Computed values

PtSi in P63/mmc | r2SCAN meta-GGA | DOS at EF 0.31 per eV per atom
Hf8Rh2O in C2/m | r2SCAN meta-GGA | DOS at EF 0.82 per eV per atom